Calculated properties

According to G0W0 from HSE06, InSbTeZn [R3m] has a lowest direct QP gap from one-shot GW starting from HSE06 of 1.30 eV and an Eg^dir − Eg (HSE06+G0W0) of 0.00 eV.